{"compound": "tetragonal RbLiWO₄", "space_group": "I4̄, no. 82", "method": "DFT (r2SCAN)", "self-trapping energy of the electron polaron [eV]": 0.96, "energy of the self-trapped electron level below the conduction band edge [eV]": 2.45, "W-centered electron polaron level depth [eV]": 2.45}